| formula | space group | method | result |
|---|---|---|---|
| TiMoN2 | R-3m, #166 | GGA-PBEsol | volume of the unit cell (hexagonal axes, Z = 3) 114.7 Å³; volume per atom 9.562 Å³ |
| ScTa2Al4 | I4/mmm, #139 | r2SCAN+D3(BJ)-ATM | volume of the unit cell 244.4 Å³; number of formula units Z 2 |
| SiPS2 | P2/m, #10 | r2SCAN+rVV10 | volume of the unit cell (Z = 4) 356.0 Å³ |
| Mg3TaTi2Os6 | Cmmm, #65 | GGA-PBEsol | volume of the unit cell 356.6 Å³; number of formula units Z 2 |
| LaCuO3 | Pnma | r2SCAN+U | volume of the unit cell 255.8 Å³; number of formula units Z 4 |
| tantala | I4/mmm, #139 | SevenNet-l3i5 (machine-learned potential) | volume of the unit cell (Z = 2) 269.9 Å³ |
| SrRhZn3 | C2/m, #12 | r2SCAN meta-GGA | volume of the unit cell 410.2 Å³; number of formula units Z 4 |
| Mg2PN3 | Cmc2_1, #36 | PET-MAD-S 1.6 (machine-learned potential) | volume of the unit cell (Z = 4) 258.9 Å³ |
| BaAu2S2 | I4/mmm, #139 | HSEsol | volume of the unit cell 215.6 Å³; number of atoms in the cell 10; volume per atom 21.56 Å³ |
| 3C-silicon carbide | - | r2SCAN+rVV10 | volume of the unit cell (8 atoms) 82.40 Å³; volume per atom 10.30 Å³ |
| rubidium dichloroiodide | R-3m, #166 | PET-MAD-S 1.6 (machine-learned potential) | volume of the unit cell (hexagonal axes) 405.0 Å³; number of formula units Z 3; volume per atom 33.75 Å³ |
| Y3GaO6 | Cmc2_1, #36 | HSEsol | volume of the unit cell 515.2 Å³; number of atoms in the cell 40; volume per atom 12.88 Å³ |